First-principles data

| formula | symmetry | case | theory | remark | result |
|---|---|---|---|---|---|
| CaF2 (111)/monoclinic BiVO4 (110) heterointerface | - | - | r²SCAN+rVV10 with HSE06 band edges | - | barrier height for holes going from the film to the substrate -2.84 eV; barrier height for electrons going from the substrate to the film 3.51 eV |
| monoclinic Nb1 S4 | C2/c, #15 | Nb vacancy | r²SCAN+rVV10 with HSE06 band edges | further charges may be stable; From another starting structure this defect rearranged the whole cell, so a lower form exists, its energies are upper limits, and its levels may be wrong | trap level E_t − E_v (0/−) 0.76 eV; trap depth E_c − E_t (0/−) 0.84 eV; trap level E_t − E_v (−/2−) 1.36 eV; trap depth E_c − E_t (−/2−) 0.25 eV |
| monoclinic La2 O4 | C2/m, #12 | - | r²SCAN | - | E_hull 0.0 meV atom⁻¹; atomization energy per atom 6.35 eV/atom; ρ_calc 6.10 g cm⁻³ |
| orthorhombic As1 In4 P3 | Amm2, #38 | In vacancy, position 2a, x/a = 0, y/b = 0, z/c = 0 | r²SCAN+rVV10 with HSE06 band edges | further charges may be stable | trap level E_t − E_v (+/3−) 0.87 eV; trap depth E_c − E_t (+/3−) 0.23 eV |
| amorphous Ta50Ba30Al20 oxide | - | - | r²SCAN+rVV10 | a learned potential made the glass | density d 6.34 g cm⁻³ |
| In2PSb | Pmc21 | - | PET-OMat-S (machine-learned potential) | - | bulk elastic modulus 45 GPa |
| orthorhombic Fe6 In2 Pb3 Sn1 | Imm2, #44 | at 9 GPa | LDA | not the ground state | magnetic moment 0.9 μ_B/atom |
| tetragonal Ag1 F8 Hg2 Y1 | I-4m2, #119 | - | r²SCAN | - | theoretical VBM–CBM gap 0.9 eV |
| Fm-3m SrF2(110) on Fd-3m Gd2Ti2O7(110) | - | - | r²SCAN+rVV10 with HSE06 band edges | 4f levels left out | barrier height for holes going from the film to the substrate -2.70 eV; barrier height for electrons going from the substrate to the film 1.88 eV |
| CaZrO3/CaHfO3 on a (001) CaZrO3 substrate | - | - | a dielectric-dependent hybrid + SOC | - | barrier height for holes going from the first layer to the second layer -0.055 eV; theoretical band gap E_g of the first layer 6.155 eV; theoretical band gap E_g of the second layer 6.672 eV |
| Cu (111) deposited on CrO2 (101) | - | - | r²SCAN+rVV10 | - | interfacial work of separation 2.12 J/m2; smallest cross-interface atomic separation 1.95 angstrom; contact potential -1.20 eV |
| monoclinic O3 Sn1 Ta1 | C2, #5 | Sn vacancy, position 2a, x/a = 0, y/b = 0.33, z/c = 0 | r²SCAN with HSE06 band edges | further charges may be stable; From another starting structure this defect rearranged the whole cell, so a lower form exists, its energies are upper limits, and its levels may be wrong | trap level E_t − E_v (2+/+) 0.06 eV; trap depth E_c − E_t (2+/+) 0.00 eV; trap level E_t − E_v (+/0) 0.06 eV; trap depth E_c − E_t (+/0) 0.00 eV |
| tetragonal Ir1 Na2 O6 Sc1 | I4/m, #87 | - | HSE06 | - | theoretical VBM–CBM gap 0.0 eV |
| Fe2Co | C2/m | - | r²SCAN + SOC | - | Co orbital magnetic moment (spin quantization axis along b) 0.066 μB |
| tetragonal Ga2 In1 Li1 | P4/mmm, #123 | - | r²SCAN | - | line resistivity at 8 nm linewidth and 300 K (square cross-section, r2SCAN) 19.2 micro-ohm cm |
| trigonal As1 Ga2 In2 N3 | P3m1, #156 | - | PET-MAD-S 1.6 (machine-learned potential) | - | C44 38.70 GPa; Poisson's ratio (Hill) 0.328; isotropic aggregate V_P 5.383 km s⁻¹; shear sound speed (polycrystalline) 2.724 km s⁻¹; Debye characteristic temperature from elastic data 360.7 K |
| trigonal Ba1 O6 Rh1 Ru1 | P312, #149 | at a temperature of 600 K | r²SCAN | - | median heat-carrier MFP 5.6 nm; thermal-conductivity-weighted median phonon group velocity 2.6 km s⁻¹; thermal-conductivity-weighted median phonon lifetime 2.9 ps |
| Y6PS5 | C2/m | - | r²SCAN | - | CIELAB lightness L* 83; a* 0.00; CIELAB b* 75; chroma C* 75 |
| tetragonal Hf2 In1 Pt2 Sb1 | I-42d, #122 | - | r²SCAN | - | E_hull 0.0 meV atom⁻¹; atomization energy per atom 5.88 eV/atom; ρ_calc 12.77 g cm⁻³; formation energy with SOC -1.039 eV/atom |
| triclinic Mg2 Mn1 N4 Ru1 | P-1, #2 | - | r²SCAN | - | magnetic moment 0.0 μ_B/atom |
| LaAc3N4 | Cmmm | - | r²SCAN | - | total solar absorptance of an opaque surface 76 %; daylight transmission at 10 nm thickness 69 %; width of the photon-energy range with hyperbolic dispersion 0.00 eV; mean interband ε″ (800–2500 nm) 4.5 |
| K3Sc(PO4)2 | P-3 | - | r²SCAN | - | number of electrons in occupied 2p states per O atom 5.1; barycentre of the filled part of the O 2p band referenced to the valence band edge E_v -2.43 eV |
| monoclinic Nb1 Rh1 | P2/m, #10 | - | r²SCAN | - | bulk elastic modulus 231 GPa |
| tetragonal Ba4 Ga4 Se12 Sn1 | P-421c, #114 | (110)-oriented surface, Se termination above Ga, Se and Se, from the bulk band edges | r²SCAN+rVV10 | - | surface electron affinity 3.8 eV |